Simulation summary

CaNiP2O7 [P-1, triclinic] was studied in r²SCAN+U, where its incompressibility equals 87 GPa.
KYHfTiO6 [P21/c, monoclinic] was studied in r²SCAN+rVV10, where its E_f equals -3.46 eV atom⁻¹.
Within r²SCAN + spin-orbit coupling, Fe3Pd3Pt2 [Pmmm, orthorhombic] is found to have a magnetization due to electron spin of 1.20 T.
Within HSE06, C13H5F5O2 [P21, monoclinic] is found to have a calculated smallest valence-to-conduction band separation at the same k-point of 2.84 eV and a calculated fundamental gap including spin–orbit effects of 2.84 eV.
Within r²SCAN, Ag4SiGeS6 [P1, triclinic] is found to have a calculated band-gap energy of 1.26 eV.
ScZr2Pt [Immm, orthorhombic] was studied in r²SCAN, where its EFG V_zz (Sc) equals 0.92 ×10²¹ V/m², its EFG asymmetry parameter η at the Sc site equals 0.82, its absolute value of the nuclear quadrupole coupling constant of scandium equals 4.92 MHz, its highest nuclear quadrupole resonance frequency of scandium equals 0.979 MHz, its EFG V_zz (Zr) equals 9.43 ×10²¹ V/m² and its EFG asymmetry parameter η at the Zr site equals 0.39.
Within PBEsol, Zr3Pt4P4 [I-42m, tetragonal] is found to have a directionally averaged hole effective mass (harmonic mean) of 0.286 mₑ, a modulus of rigidity (Hill average) of 39.43 GPa, a Hill-averaged Young's modulus of 107.6 GPa, an elastic tensor component C11 of 169.2 GPa and an elastic tensor component C12 of 117.6 GPa.
CaMg3Rh2 [P6/mmm, hexagonal] was studied in r²SCAN, where its density of electronic states at ε_F equals 0.42 per eV per atom.
Li2CoW2O8 [P-1, triclinic] (for T = 600 K) was studied in r²SCAN+U, where its wavenumber below which modes carry 50% of the heat in a polycrystal with 100 nm grains equals 74 1/cm and its wavenumber below which modes carry 90% of the heat in a polycrystal with 100 nm grains equals 395 1/cm.
Zr3VCo8 [R3m, rhombohedral] was studied in r²SCAN, where its site-resolved magnetic moment (V) equals 1.76 μ_B.
Within r²SCAN, β-RbCuC2 is found to have an E_f of 0.24 eV atom⁻¹.
CdZn4Se3Te2 [Imm2, orthorhombic] was studied in PBEsol, where its electron band mass equals 0.07 mₑ.
Within LDA, CsTaO3 [Pm-3m] is found to have a calculated band-gap energy of 1.74 eV.
Sc2TaC2Br [P63/mmc, hexagonal] was studied in r²SCAN, where its theoretical density equals 7.11 g/cc, its formation energy ΔE_cp relative to the most competing phases equals 31 meV/atom, its E_coh equals 6.48 eV atom⁻¹ and its electronic DOS g(E_F) equals 0.15 per eV per atom.
Cs3YSb2 [Ibam, orthorhombic] was studied in r²SCAN+rVV10, where its hull distance equals 20 meV/atom, its E_coh equals 2.88 eV atom⁻¹, its theoretical density equals 4.10 g/cc and its DFT+SOC formation energy equals -0.835 eV atom⁻¹.
MgAs2O6 [P-31m, trigonal] was studied in r²SCAN shifted to the HSE06 gap, where its static index of refraction (electronic only) equals 1.83, its high-frequency dielectric constant equals 3.37, its n(589 nm) equals 1.86, its long-wavelength Δn equals 0.081, its birefringence Δn at 589 nm equals 0.084 and its Abbe's number equals 59.
TbCu4Ag [F-43m, cubic] was studied in r²SCAN, where its reflectivity (450 nm) equals 52 %, its reflectivity (550 nm) equals 61 %, its reflectivity (633 nm) equals 58 % and its reflectivity (650 nm) equals 57 %.
Gd2OSe2 [Pnma, orthorhombic] was studied in r²SCAN, where its effective electron mass in the b direction equals 0.32 mₑ and its effective electron mass in the c direction equals 0.86 mₑ.
SrLaPd2P2 [P-3m1, trigonal] was studied in r²SCAN, where its mean Bader effective charge Q_B of Sr equals 1.44 e, its mean Bader effective charge Q_B of La equals 1.69 e, its mean Bader effective charge Q_B of Pd equals -0.56 e and its mean Bader effective charge Q_B of P equals -1.00 e.
BaZnP14 [Pnma, orthorhombic] was studied in r²SCAN shifted to the HSE06 gap, where its calculated absorption edge offset above E_g equals 0.14 eV, its direct absorption onset at α = 10 μm⁻¹ equals 2.50 eV, its direct absorption coefficient at 589 nm equals 1.9 per μm and its ideal solar cell efficiency for a 0.5 μm thick absorber with direct absorption only equals 21.1 %.
TmFe6Ga6 [Immm, orthorhombic] was studied in r²SCAN, where its total moment (4f moments not included) equals 13.04 μB per formula unit, its magnetization excluding 4f moments equals 0.83 T and its percent spin polarization at the Fermi level excluding 4f moments equals 51.
double perovskite Ca2ScTaO6 was studied in r²SCAN+U+rVV10, where its E_f equals -3.59 eV atom⁻¹.
FeCo3 [I4/mmm, tetragonal] was studied in r²SCAN, where its spectral width of the hyperbolic regime equals 0.00 eV and its absorptive part ε_2 of the interband dielectric function averaged from 800 to 2500 nm equals 27.
Within HSE06, Ir on Ga's site in amorphous InGaZnO4 (mean over sites) (remark: this method missed its lab check; a learned potential made the glass; often inside a band) is found to have an unrelaxed charge transition level from E_VBM, +1 → 0 in the +1 geometry of 3.11 eV and an E_CBM − ε_vert(+1→0) of -0.42 eV.